First-principles data

1. ScAsO4 in I41/amd, temperature: 300: Boltzmann equation in PET-MAD, on a structure that the potential relaxed and DFT didn't mean lattice thermal conductivity κ_L at 300 K (BTE, machine learning potential) 10.64 W m-1 K-1, largest principal value of the lattice thermal conductivity tensor at 300 K (machine learning interatomic potential, phonon BTE) 13.28 W m-1 K-1, lowest principal lattice thermal conductivity (LTC) at 300 K from a phonon BTE calculation with a machine learning potential (MLP) 9.33 W m-1 K-1, κ_L anisotropy (max/min) at 300 K from the phonon BTE with an ML potential 1.42, average lattice thermal conductivity without isotope scattering at 300 K from the Boltzmann transport equation with a machine-learned interatomic potential 10.66 W m-1 K-1, MLIP-BTE average phonon linewidth normalized by frequency at 300 K 1.58 %
2. K2MgGeS4 in I-42m, temperature: 300: Boltzmann equation in PET-MAD, on a structure that the potential relaxed and DFT didn't mean lattice thermal conductivity κ_L at 300 K (BTE, machine learning potential) 1.95 W m-1 K-1, largest principal value of the lattice thermal conductivity tensor at 300 K (machine learning interatomic potential, phonon BTE) 3.33 W m-1 K-1, lowest principal lattice thermal conductivity (LTC) at 300 K from a phonon BTE calculation with a machine learning potential (MLP) 1.25 W m-1 K-1, κ_L anisotropy (max/min) at 300 K from the phonon BTE with an ML potential 2.65, average lattice thermal conductivity without isotope scattering at 300 K from the Boltzmann transport equation with a machine-learned interatomic potential 1.97 W m-1 K-1, MLIP-BTE average phonon linewidth normalized by frequency at 300 K 3.19 %